Simulation summary

Within MS2, Heusler ScAu₂In (remark: doubtful: it includes the strain energy of another functional's geometry) is found to have a ΔEf of -0.71 eV per atom.
Within r2SCAN, HfWNb₂N₄ (space group P6̄m2) is found to have a ΔEf of -1.09 eV per atom.
Within PBE, PbTiSe₃ (space group P4mm) (remark: doubtful: it includes the strain energy of another functional's geometry) is found to have a ΔEf of -0.72 eV per atom.
Sr₂YCu₃O₇ (space group Pmmm) was studied in r2SCAN, where its ΔEf equals -2.08 eV per atom.
LiIn₂SbSe₂ (space group I4̄m2) was studied in r2SCAN+rVV10, where its ΔEf equals -0.71 eV per atom.
BaZnSi (space group P6₃/mmc) was studied in PBE, where its ΔEf equals -0.40 eV per atom.
Within r2SCAN, Ba8(O2)9 (space group Immm) is found to have a ΔEf of -1.86 eV per atom.
Within r2SCAN, Ca₂MgN₂ (space group I4/mmm) is found to have a ΔEf of -0.80 eV per atom.
CsTaI₆ (space group R3̄) was studied in rev-vdW-DF2, where its ΔEf equals -0.74 eV per atom.
Within r2SCAN+U, Na₃Mo₂Br₉ (space group Cm) is found to have a ΔEf of -1.25 eV per atom.
Measurements on Na5Hg2 (phase not stated) find a formation enthalpy of -93.8 kJ/mol. Na₅Hg₂ (space group Ibam) was studied in PBE, where its ΔEf equals -0.18 eV per atom.
Within r2SCAN, Ga4SiP2S (space group I-4) is found to have a ΔEf of -0.42 eV per atom.